[r²SCAN] dipotassium magnesium dicarbonate (R-3m, no. 166): wavenumber of the highest-lying longitudinal polar phonon = 1569 cm-1
[HSE06] rubidium carnallite (RbMgCl3·6H2O): calculated bandgap energy = 6.68 eV